Simulation summary

## MgAg4Zn3 intermetallic (No. 123)
r²SCAN results
bare plasma frequency ωpl: 8.46 eV
root-mean-square Fermi velocity: 13.4 ×10⁵ m/s
resistivity–mean free path product (ρλ): 9.46 ×10⁻¹⁶ Ω m²
smallest intraband plasma frequency: 8.25 eV
plasma frequency along the direction where it is highest: 8.56 eV
figure of merit ρλ along the optimal transport axis: 9.23 ×10⁻¹⁶ Ω m²

## TiCo2Cu (Fm-3m)
r²SCAN results
bare plasma frequency ωpl: 3.93 eV
root-mean-square Fermi velocity: 3.63 ×10⁵ m/s
resistivity–mean free path product (ρλ): 12.1 ×10⁻¹⁶ Ω m²

## Cu5Ge2Se7 (No. 5)
r²SCAN results
bare plasma frequency ωpl: 2.08 eV
root-mean-square Fermi velocity: 3.14 ×10⁵ m/s
resistivity–mean free path product (ρλ): 38.4 ×10⁻¹⁶ Ω m²
smallest intraband plasma frequency: 1.75 eV
plasma frequency along the direction where it is highest: 2.27 eV
figure of merit ρλ along the optimal transport axis: 32.3 ×10⁻¹⁶ Ω m²

## Y2Pd15Ag2 intermetallic (No. 166)
r²SCAN results
bare plasma frequency ωpl: 3.58 eV
root-mean-square Fermi velocity: 2.79 ×10⁵ m/s
resistivity–mean free path product (ρλ): 13.4 ×10⁻¹⁶ Ω m²
smallest intraband plasma frequency: 3.54 eV
plasma frequency along the direction where it is highest: 3.60 eV
figure of merit ρλ along the optimal transport axis: 12.8 ×10⁻¹⁶ Ω m²